r2SCAN gives Y2Ir2Cu in Immm a Drude plasma energy ħΩ_p of 3.92 eV, a root-mean-square Fermi velocity of 4.50 ×10⁵ m/s, an interconnect figure of merit ρλ of 16.0 ×10⁻¹⁶ Ω m², a lowest plasma frequency ω_p of 3.74 eV, an ω_p,max of 4.15 eV and a ρλ product along the best axis of 14.5 ×10⁻¹⁶ Ω m².
PBEsol predicts that K3MoS4 in I-43m has an electronic density of states near the Fermi level (within about 0.2 eV) of 0.573 states/eV per atom, a spin polarisation in the vicinity of the Fermi level of 50.54 % and a maximum spin magnetic moment on a single atom of 0.483 μB.
HSE06 predicts that Mo5Cr11 in Pm has a calculated E_gap of 0.0 eV.
PET-OMAD-S+D3(BJ) (machine-learned potential) predicts that HfTa2O7 in Pa-3 has a lowest q = 0 optical phonon frequency ν_opt (minus sign if imaginary) of 38.51 cm-1.
r2SCAN predicts that Rh6ZnAs4 in P-6m2 has a volume of 15 A^3/atom.
r2SCAN gives hexagonal Ni2P a ∂P_a/∂T at constant strain at 300 K of 8.7 MPa/K, a compressive thermal stress along b per unit temperature rise in a fixed cell at 300 K of 8.7 MPa/K and a temperature derivative of thermal pressure in the c direction at 300 K of 10.3 MPa/K.
r2SCAN+rVV10 predicts that Li2Sr3Mg2Bi4 in P-3m1 has a formation energy relative to the convex hull of 8 meV/atom, an E_coh per atom of 2.97 eV/atom, a ρ_calc of 5.79 g/cc and a ΔE_f with SOC of -0.861 eV/atom.
r2SCAN gives Nb3In in P4/mmm a resistivity–mean free path product along the worst axis of 20.4 ×10⁻¹⁶ Ω m².
r2SCAN+rVV10 predicts that C19H24N4O2 in P1 has a per-atom electron population of the occupied C(2p) states of 2.8, an occupied C 2p band center relative to the valence band maximum of -4.75 eV, a per-atom electron population of the occupied H(1s) states of 0.7, an occupied H 1s band center relative to the valence band maximum of -5.65 eV, a per-atom electron population of the occupied O(2p) states of 4.8 and an occupied O 2p band center relative to the valence band maximum of -3.05 eV.
HSE06 gives a Li-on-Ca substitution in CaB5O8(OH)·H2O in P21/c (remark: further charges may be stable) an acceptor ionization energy (0/-1) of 0.63 eV and a (0/-1) defect level below the bottom of the conduction band of 6.69 eV.
PBEsol gives NiCo2Ga3 in P4/mmm an electronic density of states near the Fermi level (within about 0.2 eV) of 0.523 states/eV per atom, an arithmetic mean of the Voigt and Reuss shear moduli of 65.21 GPa, an E_VRH of 175.7 GPa, an elastic stiffness constant C11 of 262.5 GPa, an elastic stiffness constant C12 of 141.4 GPa and an elastic stiffness constant C13 of 178.2 GPa.
r2SCAN shifted to the HSE06 gap predicts that Pb2CuNpS5 in Cmc21 has a calculated optical absorption onset relative to E_g of 0.38 eV, a threshold energy for direct absorption of 10 per micrometer of 1.28 eV, an α_dir(589 nm) of 17 per μm and a theoretical maximum power conversion efficiency of a 0.5 μm thick solar cell from direct absorption of 10.2 %.